Simulation summary

According to r²SCAN shifted to the HSE06 gap, CaBi2O5 (space group C2/c) has a refractive index at long wavelengths of 3.05, an electronic permittivity of 9.32, a refractive index at 589 nm of 2.16, a birefringence at long wavelengths of 1.000, a birefringence at 589 nm of 0.176 and an onset of direct absorption at 1 per μm of 0.68 eV. According to r²SCAN+U, CrP3O9 (space group P21/c) has an electron density of states mass of 7.3 m_e, an effective density of conduction states at 300 K of 5e+20 per cm³, a distance to the next conduction band of its spin of 0.01 eV, a hole mass of 13 m_e, a hole density of states mass of 10 m_e and an effective density of valence states at 300 K of 8.3e+20 per cm³. At the r2SCAN meta-GGA level, hexagonal Y2Ru12Si7 (space group P-6) shows a plasma frequency of 2.00 eV, a rms Fermi velocity of 1.56 ×10⁵ m/s, a resistivity times mean free path of 21.1 ×10⁻¹⁶ Ω m², a lowest plasma frequency of 1.24 eV, a highest plasma frequency of 3.00 eV and a resistivity times mean free path along best axis of 10.4 ×10⁻¹⁶ Ω m². At the PBEsol+U level, rhombohedral LiCuF2 (space group R-3m) shows a calculated smallest direct gap of 3.465 eV. At the r2SCAN meta-GGA level, calcite-type ScBO3 (space group R-3c) shows an elastic constant (C11) of 351 GPa, an elastic constant (C12) of 136 GPa, an elastic constant (C13) of 113 GPa, an elastic constant (C33) of 215 GPa, an elastic constant (C44) of 82.2 GPa and an elastic constant (C14) of 30.7 GPa. According to r2SCAN meta-GGA, Hf2Mn3Ni (space group R-3m) has a largest atomic moment of 3.13 μB, a magnetisation of 0.97 T, a size of the spin polarisation at Fermi level of 7 % and a lead of parallel spins over the best other order of 14 meV per magnetic atom. At the DFT (PBEsol) level, BaSnSb2O8 (space group C2/m) shows a mean electron effective mass of 0.38 electron masses. According to PBEsol+DMFT, rhombohedral Fe3Co2Ga3 (space group R3m) (pressurized to 3 GPa) has a largest lasting moment of a d shell in the paramagnet of 2.372 μB and a largest instantaneous moment of a d shell of 2.639 μB. At the HSE06 hybrid DFT level, trigonal CaZn2S2Te (space group P3m1) shows a calculated smallest direct gap of 1.376 eV. According to r²SCAN+rVV10, cubic CuZnCr4Te8 (space group F-43m) has a states at the Fermi level of 0.24 per eV per atom. According to r2SCAN meta-GGA, hexagonal HfFe3Ge2 (space group P6_3/mmc) has a mean Bader basin volume (Hf) of 14.8 Å³, a mean Bader basin volume (Fe) of 12.0 Å³ and a mean Bader basin volume (Ge) of 17.6 Å³. According to r²SCAN+SOC, p-type transport in orthorhombic TlCuHfSe3 (space group Cmcm) (remark: The undoped crystal's own electrons and holes change the coefficient by 10 μV/K or more up to 10¹⁸ per cm³ at 600 K and up to 10¹⁹ at 900 K, and the second set's often at heavier doping and lower temperature too. Those values hang on the gap, and on giving electrons and holes the same relaxation time. r2SCAN usually makes a gap too narrow. HSE06 gives these bands a gap of 1.19 eV) has a Seebeck coefficient at 900 K (doping 1e+18 per cm³) of 64 μV/K, a Seebeck coefficient at 900 K (doping 1e+19 per cm³) of 342 μV/K, a Seebeck coefficient at 900 K (doping 1e+20 per cm³) of 222 μV/K and a Seebeck coefficient at 900 K (doping 1e+21 per cm³) of 75 μV/K. According to r2SCAN meta-GGA, monoclinic Sc8Zr2In (space group C2/m) has a mean Bader charge (Sc) of 0.81 e, a mean Bader charge (Zr) of -1.95 e and a mean Bader charge (In) of -2.39 e. According to r2SCAN meta-GGA, Ru2Rh (space group Cmcm) has a unscreened plasma energy of free electrons of 6.75 eV, a least unscreened plasma energy over polarisations of 4.92 eV, a lowest plasmon of 10.10 eV, a plasmonic quality −ε1/ε2 at 633 nm of 0.19, a sunlight absorbed by an opaque piece of 25 % and a daylight through a 10 nm film of 6 %. At the r2SCAN meta-GGA level, AgCu2F8 (space group I222) shows an electron mass (along c) of 3.0 m_e, an electron mass (along a) of 3.1 m_e and an electron mass (along b) of 10 m_e. At the r²SCAN+rVV10 with HSE06 band edges level, a vacant K site in monoclinic K2TeI6 (potassium hexaiodotellurate) (space group P2_1/c) (in equilibrium with the competing phases the host would decompose into) (remark: further charges may be stable) shows a formation energy with Fermi level at valence band top (charge +1) of 1.17 eV, a formation energy with Fermi level at valence band top (charge 0) of 1.15 eV and a formation energy with Fermi level at valence band top (charge -1) of 1.62 eV.